Simulation summary

Q: What does DFT-PBEsol give for C14 SrMg₂ (P6₃/mmc)?
A: The unit-cell volume (Z = 4) is 365.4 Å³ and the volume per atom is 30.45 Å³.

Q: What does GAM give for Li2HSbS4 (P1)?
A: The cell volume V is 179.9 Å³ and the number of atoms in the cell is 8.

Q: What does r2SCAN+rVV10 give for cubic In₃AlAs₄ (P-43m)?
A: The cell volume is 213.0 Å³ and the number of atoms in the cell is 8.

Q: What does PET-OMat-S (machine-learned potential) give for Pd2Cd3 (P-3m1)?
A: The volume of the conventional unit cell (Z = 1) is 102.2 Å³ and the volume per atom is 20.43 Å³.

Q: What does DFT-r2SCAN give for HfTiO4 (I41/amd)?
A: The unit cell volume is 289.5 Å³ and the number of atoms in the cell is 24.

Q: What does DFT-r2SCAN give for tetragonal Zr₆PdZn (I4/mmm)?
A: The volume of the conventional unit cell (16 atoms) is 334.4 Å³ and the volume per atom is 20.90 Å³.

Task: estimate the r2SCAN+U+rVV10 result for monoclinic NiCr₂O₇ (P2₁).
Answer: conventional cell volume (20 atoms) 288.6 Å³

Q: What does DFT-PBEsol give for tetragonal Co₄Ni₄AsP₃ (I4mm)?
A: The conventional cell volume (24 atoms) is 266.9 Å³ and the volume per atom is 11.12 Å³.

Q: What does PBE+D3(BJ) give for trigonal In₃Ga₄AlTe₈ (P3m1)?
A: The cell volume is 509.1 Å³, the number of formula units Z is 1 and the volume per atom is 31.82 Å³.

Q: What does DFT-r2SCAN give for orthorhombic Ga₂Mg₃Bi₃ (Fmmm)?
A: The volume of the unit cell is 793.3 Å³, the number of formula units Z is 4 and the volume per atom is 24.79 Å³.

Task: estimate the optB88-vdW result for trigonal InGa₅P₅Sb (P3m1).
Answer: cell volume (12 atoms) 282.8 Å³ and volume per atom 23.57 Å³

Task: estimate the DFT-HSE06 result for In2GaN3 (Pm).
Answer: volume of the unit cell (Z = 2) 168.2 Å³

Task: estimate the DFT-HSE06 result for tetragonal Cs₂SF₄Cl₂ (I4/m).
Answer: cell volume V 509.6 Å³ and number of formula units Z 2

Task: estimate the DFT-r2SCAN result for rhombohedral ScNbP₂ (R-3m).
Answer: unit-cell volume (hexagonal axes) 206.8 Å³ and number of atoms in the cell 12

Q: What does DFT-PBEsol give for chalcopyrite ZnSiAs₂?
A: The volume of the unit cell (16 atoms) is 342.3 Å³.

Q: What does DFT-PBEsol give for orthorhombic La₂TiZnBiAsO₂ (I2₁2₁2₁)?
A: The volume of the unit cell (Z = 4) is 644.5 Å³.

Task: estimate the DFT-PBEsol result for EuGe2-type CaSi2 (P-3m1).
Answer: cell volume V 62.66 Å³ and number of atoms in the cell 3

Task: estimate the DFT-PBEsol result for Ruddlesden-Popper Sr₃Fe₂O₆ (remark: not the ground state).
Answer: unit cell volume (22 atoms) 290.4 Å³

Q: What does r2SCAN+U give for triclinic La₁₆Ni₇CrO₂₄F₁₆ (P-1)?
A: The cell volume V (64 atoms) is 865.3 Å³.

Q: What does SevenNet-0 (machine-learned potential) give for tetragonal BaZn₂GeAs (I4mm)?
A: The volume of the unit cell is 231.8 Å³ and the number of atoms in the cell is 10.

Task: estimate the DFT-r2SCAN result for tetragonal Sc₉MgHf₂ (P4/mmm).
Answer: volume of the unit cell 289.8 Å³ and number of atoms in the cell 12

Task: estimate the DFT-r2SCAN result for tetragonal LaSc₄Ga₅ (P4/mmm).
Answer: unit cell volume 201.5 Å³ and number of atoms in the cell 10

Task: estimate the DFT-r2SCAN result for cubic LiSr₂NiH₆ (Fm-3m).
Answer: unit cell volume 422.8 Å³, number of atoms in the cell 40 and volume per atom 10.57 Å³

Task: estimate the SCAN+rVV10 result for rhombohedral Sc₂RuCo₃ (R-3m).
Answer: conventional cell volume (hexagonal axes, 18 atoms) 254.7 Å³